DFT results

At the DFT (r2SCAN) level, Tm2AlSi2 (Immm, orthorhombic) shows a unit cell volume (Z = 2) of 193.8 Å³ and a volume per atom of 19.38 Å³.
At the DFT (r2SCAN) level, Nb5Pd (Cmmm, orthorhombic) shows a unit cell volume of 208.9 Å³ and a number of atoms in the cell of 12.
At the hybrid DFT (HSE06) level, K2HOBr (P21/m, monoclinic) shows a volume of the conventional unit cell (Z = 2) of 236.1 Å³ and a volume per atom of 23.61 Å³.
According to DFT-PBEsol, L12 triiron aluminide has a unit cell volume of 46.69 Å³, a number of atoms in the cell of 4 and a volume per atom of 11.67 Å³.
At the DFT-PBEsol level, Zn2Cd2TeSe2S (P2, monoclinic) shows a unit cell volume of 205.5 Å³ and a number of formula units Z of 1.
At the DFT (r2SCAN) level, Sr4Ir3O10 (P21/c) shows a unit cell volume of 461.7 Å³ and a number of atoms in the cell of 34.
At the r²SCAN+rVV10 level, BeNi2Si (P4/mmm, tetragonal) shows a volume of the conventional unit cell of 39.07 Å³ and a number of formula units Z of 1.
According to hybrid DFT (HSE06), MgGe2O5 (Cmcm, orthorhombic) has a conventional cell volume (Z = 4) of 336.9 Å³ and a volume per atom of 10.53 Å³.
At the DFT (r2SCAN) level, NaAgGa2Te4 (I-42m, tetragonal) shows a unit cell volume (Z = 2) of 515.2 Å³.
At the PET-MAD-S 1.6 (machine-learned potential) level, NbW3Mo2 (Amm2) shows a unit cell volume of 194.3 Å³ and a number of formula units Z of 2.
According to r²SCAN+D3(BJ)-ATM, Rb3ClIBr (Imm2, orthorhombic) has a volume of the conventional unit cell (Z = 2) of 501.8 Å³.
At the MACE-MPA-0 (machine-learned potential) level, PtCoGeSi (Pmn21) shows a unit cell volume (8 atoms) of 114.3 Å³ and a volume per atom of 14.29 Å³.
According to DFT (r2SCAN), potassium hexafluoronickelate (Fm-3m, cubic) has a cell volume V (Z = 4) of 515.4 Å³.
At the PBE+D3(BJ) level, In4Te2SeS (Cm, monoclinic) shows a unit cell volume of 504.6 Å³ and a number of atoms in the cell of 16.
At the SevenNet-0 (machine-learned potential) level, HgCd7S6Te2 (P3m1, trigonal) shows a conventional cell volume (16 atoms) of 458.5 Å³ and a volume per atom of 28.66 Å³.
According to hybrid DFT (HSE06), SnGe8Pb3 (Pmm2, orthorhombic) has a cell volume V (12 atoms) of 338.4 Å³.
At the PET-MAD-S 1.6 (machine-learned potential) level, Ba2BiVN4 (P4mm) shows a unit cell volume of 142.0 Å³, a number of atoms in the cell of 8 and a volume per atom of 17.75 Å³.
According to PBE+D3, InAs (Cmcm) has a cell volume V of 577.7 Å³ and a number of formula units Z of 12.
At the PET-MAD-S 1.6+D3(BJ) (machine-learned potential) level, In3AlTeSe3 (P3m1, trigonal) shows a volume of the conventional unit cell of 234.8 Å³ and a number of formula units Z of 1.
According to r²SCAN+rVV10, CoBi3 (R32) has a unit cell volume (hexagonal axes, Z = 21) of 2412 Å³.
According to DFT (LDA), GaBN2 (P-4m2, tetragonal) has a volume of the unit cell of 33.48 Å³, a number of formula units Z of 1 and a volume per atom of 8.369 Å³.
According to PET-OMat-S (machine-learned potential), SmCuGe (Cmcm, orthorhombic) has a unit cell volume (Z = 4) of 242.6 Å³.
At the DFT (r2SCAN) level, Cs4CdIn2Cl12 (R-3m) shows a unit cell volume (hexagonal axes) of 1719 Å³, a number of atoms in the cell of 57 and a volume per atom of 30.16 Å³.
According to DFT (r2SCAN), Hf3ZrMo4Si4 (Pm, monoclinic) has a conventional cell volume of 198.6 Å³ and a number of formula units Z of 1.
According to DFT (r2SCAN), CaZn3Al4 (P4/mmm) has a volume of the conventional unit cell of 147.3 Å³ and a number of formula units Z of 1.
At the SevenNet-0+D3(BJ) (machine-learned potential) level, ZrP2O6F2 (P-3m1, trigonal) shows a volume of the conventional unit cell (Z = 1) of 150.3 Å³.
At the DFT (r2SCAN) level, AlInSSe2 (Cc, monoclinic) shows a cell volume V of 537.7 Å³ and a number of atoms in the cell of 20.
According to PET-MAD-S 1.6 (machine-learned potential), PbCd4SeTe4 (Fmmm) has a unit cell volume of 1138 Å³, a number of atoms in the cell of 40 and a volume per atom of 28.45 Å³.
At the DFT-PBEsol level, Ca2Co3PdGe2P2 (C2, monoclinic) shows a volume of the unit cell of 306.2 Å³ and a number of atoms in the cell of 20.
According to DFT (r2SCAN), Cu2ZnZrSe4 (I-42m, tetragonal) has a conventional cell volume (16 atoms) of 369.4 Å³ and a volume per atom of 23.09 Å³.
At the DFT-PBEsol level, InGa2N3 (I-4m2, tetragonal) shows a volume of the unit cell (Z = 2) of 151.7 Å³.
At the r²SCAN+D3 level, monoclinic Li2ZrO3 (C2/c) shows a conventional cell volume (24 atoms) of 238.1 Å³ and a volume per atom of 9.920 Å³.